Simulation summary

When TiTaS2Te2 in P3m1 is calculated with PBEsol+DMFT, the γ is 10.218 mJ/(mol K²).
We ran PBEsol+DMFT on TiHg in No. 51 (fixed TiAu cell) and found that its γ is 8.100 mJ/(mol K²).
We ran PBEsol+DMFT on WCo5 in No. 65 ((001)-plane biaxial strain: +2.4%) and found that its γ is 39.624 mJ/(mol K²).
We ran PBEsol+DMFT on YZr2Ni2 in No. 139 (fixed YTa2Ni2 cell) and found that its γ is 18.365 mJ/(mol K²).
When Mg6NiPtPd4 in No. 139 (+0.8% uniaxial strain parallel to [001]) is calculated with PBEsol+DMFT, the γ is 8.94 mJ/(mol K²).
We ran PBEsol+DMFT on Zn2SbTi3O8 in R-3m (+1% biaxial strain in the (10-10) plane) and found that its γ is 21.80 mJ/(mol K²).
We ran PBEsol+DMFT on a (110) film of HfZr2Ag (about 9 Å thick, with Ti for the outermost Zr) and found that its γ is 25.640 mJ/(mol K²).
We ran PBEsol+DMFT on Co2AgNi in P4/mmm and found that its γ is 137.32 mJ/(mol K²).
We ran PBEsol+DMFT on Pd2Pt2Al in I4/mmm (+1% uniaxial strain along [100]) and found that its γ is 11.825 mJ/(mol K²).
When BaIrRh2In4 in No. 166 ((11-20)-plane biaxial strain: +4.5%) is calculated with PBEsol+DMFT, the γ is 11.544 mJ/(mol K²).
When ZrVMo2N4 in No. 156 is calculated with PBEsol+DMFT, the γ is 15.272 mJ/(mol K²).
When Zr2Nb2CN3 in No. 44 is calculated with PBEsol+DMFT, the γ is 10.008 mJ/(mol K²).